Simulation summary

H₁₂Rh₆Y in #148
functional: PBEsol+DMFT at 600 K with a fixed double counting, paramagnetic
paramagnet's gap by DMFT: 0.0 eV
mass enhancement by DMFT: 1.20
electronic heat capacity coefficient γ by DMFT, per formula unit: 9.0 mJ/(mol K²)
largest instantaneous local moment along one axis by DMFT: 1.16 μB
paramagnet's largest lasting local moment along one axis by DMFT: 0.10 μB

ZnTiO3 in Pnma, on the lattice of CdTiO3
functional: evGW@r2SCAN
calculated band gap: 4.46 eV
experiment: unstrained ZnTiO3 (R-3): band gap = 3.1 eV

As₆Ca₈Sr in #148, V_{As}
functional: r2SCAN+rVV10 with HSE06 band edges
remark: further charges may be stable
transition level above valence band (+2/+1): 0.65 eV
transition level below conduction band (+2/+1): 1.39 eV

Au₃Ba₂BiIn₄ in #115
functional: r2SCAN
mean Bader charge (Ba): 1.31 e
mean Bader charge (Au): -1.11 e
mean Bader charge (In): 0.27 e
mean Bader charge (Bi): -0.38 e

B₃InN₄ in #8, (001) plane strained biaxially by -1%
functional: HSE06
calculated smallest direct gap: 1.714 eV

CsF₆GeLi in #149, (0001) plane strained biaxially by +1.5%
functional: HSE06
volume: 17.5 Å³/atom

Mg2Cd3Te5 in I-4m2, +1.6% uniaxial strain along [100]
functional: r2SCAN
energy relative to the unstrained cell: 1.064 meV/atom
uniaxial stress, positive in tension: 0.611 GPa

HgMg₂Te₃ in #9, V_{Mg}, position 4a, x/a = 0.0, y/b = 0.25, z/c = 0.5
functional: r2SCAN+rVV10 with HSE06 band edges
remark: further charges may be stable
zero phonon line (electron capture at charge -1): 1.15 eV
relaxation energy (electron capture at charge -1): 0.37 eV
mean phonon energy (electron capture at charge -1): 18 meV
lower bound on the Huang Rhys factor (electron capture at charge -1): 20.6
classical barrier to nonradiative capture (electron capture at charge -1): 0.41 eV
emission peak if radiative (electron capture at charge -1): 0.78 eV

SmCuO2 in R-3m, at 300 K
functional: r2SCAN
lattice thermal conductivity within one 100 nm grain (a): 5.8 W/(m K)
lattice thermal conductivity within one 100 nm grain (b): 5.8 W/(m K)
lattice thermal conductivity within one 100 nm grain (c): 6.0 W/(m K)

NiPt₁₂Rh₃ in #123
functional: r2SCAN
electrons per atom (filled shells, Ni 3d): 8.7
band centre from the Fermi level (filled shells, Ni 3d): -2.06 eV
electrons per atom (filled shells, Rh 4d): 8.2
band centre from the Fermi level (filled shells, Rh 4d): -2.66 eV
electrons per atom (filled shells, Pt 5d): 8.9
band centre from the Fermi level (filled shells, Pt 5d): -3.63 eV

Fr₂Np₃O₁₄Te₂ in #2
functional: HSE06
calculated least direct gap: 3.43 eV

amorphous Si67B33 oxynitride with 14% N
functional: r2SCAN+rVV10
remark: a learned potential made the glass
harmonic heat capacity (100 K): 0.264 J/(g K)
harmonic heat capacity (150 K): 0.416 J/(g K)
harmonic heat capacity (200 K): 0.550 J/(g K)
harmonic heat capacity (250 K): 0.666 J/(g K)
harmonic heat capacity (300 K): 0.766 J/(g K)
harmonic heat capacity (400 K): 0.923 J/(g K)

Ba₂NbO₆Tm in #225, N_{O}
functional: HSE06
remark: further charges may be stable; 4f levels left out
transition level above valence band (+3/+2): 1.01 eV
transition level below conduction band (+3/+2): 3.49 eV
transition level above valence band (+2/+1): 1.68 eV
transition level below conduction band (+2/+1): 2.82 eV
transition level above valence band (+1/-1): 1.69 eV
transition level below conduction band (+1/-1): 2.80 eV

MnMo₅ in #65
functional: r2SCAN
site moments (Mn): 3.17 μB

Ag₂Au₃ in #139
functional: PBEsol + SOC
plasma energy (a): 8.1 eV
plasma energy (c): 7.2 eV

Br₈Co₂CsHg in #148
functional: HSE06
sizes of the largest moments within atomic spheres (Co): 2.67 μB
sizes of the largest moments within atomic spheres (Br): 0.18 μB